DFT (r2SCAN) predicts that the thallium americium molybdenum oxide TlAmMo2O8 (P4/nnc) has a valence-band separation Ev1 − Ev2 within the VBM spin channel of 0.00 eV and an energy distance to the opposite-spin VBM of 1.77 eV. DFT (r2SCAN) predicts that PbCu4(SeO3)4Br2 (C2/c) has a valence-band separation Ev1 − Ev2 within the VBM spin channel of 0.00 eV. r2SCAN+U+rVV10 predicts that brucite-type manganese hydroxide has a valence-band separation Ev1 − Ev2 within the VBM spin channel of 0.00 eV. DFT (r2SCAN) predicts that CaFeOSe (Cmc2_1) has a valence-band separation Ev1 − Ev2 within the VBM spin channel of 0.77 eV. r2SCAN+rVV10 gives Cs2PuBr4Cl2 (C2/m) a valence-band separation Ev1 − Ev2 within the VBM spin channel of 0.04 eV. r2SCAN+U predicts that the barium nickel ruthenium oxide Ba3NiRu2O9 (P-3m1) has a valence-band separation Ev1 − Ev2 within the VBM spin channel of 0.00 eV. r2SCAN+rVV10 predicts that the cesium silver neptunium selenide Cs2Ag2NpSe4 (C2/m) has a valence-band separation Ev1 − Ev2 within the VBM spin channel of 0.32 eV. r2SCAN+U predicts that the potassium nickel palladium oxide K2NiPd2O6 (C2/m) has a valence-band separation Ev1 − Ev2 within the VBM spin channel of 0.00 eV. DFT (r2SCAN) gives BiCm3O3 (C2/m) a valence-band separation Ev1 − Ev2 within the VBM spin channel of 0.01 eV. r2SCAN+U gives CaMnB2O5 (P2_1/c) a valence-band separation Ev1 − Ev2 within the VBM spin channel of 0.00 eV. DFT (r2SCAN) predicts that the potassium copper fluoride KCuF5 (Immm) has a valence-band separation Ev1 − Ev2 within the VBM spin channel of 0.19 eV. r2SCAN+U gives Ba2CuMgFe2F14 (C2/c) a valence-band separation Ev1 − Ev2 within the VBM spin channel of 0.00 eV and an energy distance to the opposite-spin VBM of 0.83 eV. r2SCAN+U+rVV10 predicts that the potassium lithium iron chloride KLiFeCl4 (P2_1) has a valence-band separation Ev1 − Ev2 within the VBM spin channel of 0.62 eV. r2SCAN+U gives the iron scandium neptunium oxide FeSc2NpO8 (Cmmm) a valence-band separation Ev1 − Ev2 within the VBM spin channel of 0.00 eV. r2SCAN+rVV10 predicts that Nb2F13 (P-1) has a valence-band separation Ev1 − Ev2 within the VBM spin channel of 0.03 eV and an energy distance to the opposite-spin VBM of 0.00 eV. DFT (r2SCAN) predicts that Ca2V2O7(O2) (C2/c) has a valence-band separation Ev1 − Ev2 within the VBM spin channel of 0.01 eV. r2SCAN+U gives the sodium manganese rhodium oxide Na3MnRh3O8 (R-3m) a valence-band separation Ev1 − Ev2 within the VBM spin channel of 0.00 eV. DFT (r2SCAN) gives the strontium calcium rhodium oxide Sr2CaRhO6 (Fm-3m) a valence-band separation Ev1 − Ev2 within the VBM spin channel of 0.13 eV. DFT (r2SCAN) predicts that the sodium uranium vanadium sulfide Na3U2VS6 (C2/m) has a valence-band separation Ev1 − Ev2 within the VBM spin channel of 0.00 eV. r2SCAN+U predicts that GaGeMoO6 (P4_2nm) has a valence-band separation Ev1 − Ev2 within the VBM spin channel of 0.32 eV. r2SCAN+U predicts that the cesium thallium uranium chloride CsTl2UCl6 (R3) has a valence-band separation Ev1 − Ev2 within the VBM spin channel of 0.00 eV and an energy distance to the opposite-spin VBM of 2.44 eV. DFT (r2SCAN) gives the lithium silver technetium chloride Li2AgTcCl8 (C2/m) a valence-band separation Ev1 − Ev2 within the VBM spin channel of 0.31 eV.